First-principles data

rhodochrosite (manganese carbonate), 600 K by r2SCAN+U -> median mean free path of heat-carrying phonons 6.5 nm, thermal-conductivity-weighted median phonon group velocity 3.1 km/s, median phonon lifetime (heat-carrying modes) 1.8 ps
Ni3Au2Ga8 (Cmmm, orthorhombic) by r2SCAN -> perceptual lightness L* 82, redness (a*) 1, CIELAB b* 4, metric chroma C*_ab 4
Sr5Se14 (P-4, tetragonal) by HSE06 -> calculated band gap 1.54 eV
Fe5Sb4 (I4/m, tetragonal), neutral iron self-interstitial, 27-site supercell, μ_Fe at the Fe-rich limit by PBEsol -> formation enthalpy 0.79 eV